Calculated properties

Calculations on SrSO3 (P21/m) with vdW-DF2 yield a unit cell volume (10 atoms) of 153.5 Å³. With SevenNet-0+D3(BJ) (machine-learned potential), we obtain for BC2N (Pmm2) a volume of the unit cell (4 atoms) of 23.41 Å³ and a volume per atom of 5.853 Å³.